First-principles data

Formula & Space group & Theory & Remark & Result \\
\hline
strontium hexaferrite (SrFe12O19) & - & revPBE+D3 & D3 may have made this false & conventional cell volume 681.0 Å³; number of formula units Z 2 \\
NaAgSc2Te4 & P4/mmm & PET-MAD-S 1.6 (machine-learned potential) & - & unit-cell volume (8 atoms) 215.7 Å³; volume per atom 26.96 Å³ \\